We ran r2SCAN+U on K3CeF6 (P21/c, monoclinic) and found that its unit cell volume (20 atoms) is 391.2 Å³.
When Heusler Mn2VGa (Fm-3m, cubic) is calculated with MS2, the unit-cell volume is 193.3 Å³, the number of formula units Z is 4 and the volume per atom is 12.08 Å³.
We ran PBEsol on MnPt2(CN)4 (P-1) and found that its unit cell volume is 133.4 Å³, its number of formula units Z is 1 and its volume per atom is 12.13 Å³.
When MgY2Al (Fm-3m, cubic) is calculated with rSCAN, the cell volume is 399.2 Å³, the number of atoms in the cell is 16 and the volume per atom is 24.95 Å³.
We ran r2SCAN+rVV10 on K3Ag2AuBi2 (C2/m) and found that its volume of the conventional unit cell (16 atoms) is 490.4 Å³.
When A15 Mo3Ge (Pm-3n) is calculated with BLYP, the cell volume V is 127.8 Å³ and the number of formula units Z is 2.
When CsRbSrSe2O8 (R3m, rhombohedral) is calculated with MS1, the unit cell volume (hexagonal axes) is 697.8 Å³, the number of formula units Z is 3 and the volume per atom is 17.89 Å³.
We ran HSE06 on Al2(SeO4)3 (R-3, rhombohedral) and found that its unit cell volume (hexagonal axes) is 1349 Å³, its number of formula units Z is 6 and its volume per atom is 13.23 Å³.
We ran PBE on W2Co6P3 (Pmmn, orthorhombic) and found that its unit cell volume is 252.8 Å³ and its number of formula units Z is 2.
We ran r2SCAN+U on K2ZnCrF6 (P4/mmm) and found that its unit cell volume (10 atoms) is 139.1 Å³.
We ran r2SCAN+D4 on SiTeS (Pnnn, orthorhombic) and found that its unit cell volume (24 atoms) is 726.0 Å³.
When Hf4CN (Cmmm) is calculated with LDA, the cell volume V is 181.4 Å³, the number of atoms in the cell is 12 and the volume per atom is 15.12 Å³.
When CoCu3Al3 (R3m) is calculated with PBEsol, the unit-cell volume (hexagonal axes, Z = 3) is 264.6 Å³.
When RbYCoCl6 (C2, monoclinic) is calculated with r2SCAN+U+rVV10, the volume of the unit cell (18 atoms) is 540.0 Å³.
We ran r2SCAN+U on BeMnCl4 (Cmcm, orthorhombic) and found that its volume of the unit cell (24 atoms) is 516.7 Å³ and its volume per atom is 21.53 Å³.
When YScGaN3 (Imm2) is calculated with PBEsol, the unit cell volume (Z = 2) is 141.4 Å³.
When CuInZrTe4 (C2/m) is calculated with r2SCAN+rVV10, the unit cell volume is 3442 Å³ and the number of formula units Z is 16.
When Al3As2Sb (Imm2) is calculated with MACE-MPA-0 (machine-learned potential), the cell volume is 302.4 Å³ and the number of atoms in the cell is 12.
We ran HSE06 on AgAlSe2 (R-3m) and found that its cell volume V (hexagonal axes) is 241.1 Å³ and its number of formula units Z is 3.
We ran r2SCAN on Ni2B (I4/mcm, tetragonal) and found that its unit cell volume is 102.3 Å³ and its number of formula units Z is 4.
When Zr4Au4AlGa3 (P-43m) is calculated with LDA+SOC, the cell volume V is 235.4 Å³ and the number of atoms in the cell is 12.
When B2 NiMn (Pm-3m) is calculated with MEAM (force field), the unit cell volume (2 atoms) is 23.36 Å³ and the volume per atom is 11.68 Å³.
We ran PBEsol on Ta3W2Al6 (Cmmm, orthorhombic) and found that its unit-cell volume is 346.3 Å³, its number of formula units Z is 2 and its volume per atom is 15.74 Å³.
When Ta11NbN12 (R32) is calculated with r2SCAN, the unit cell volume (hexagonal axes, Z = 3) is 776.2 Å³.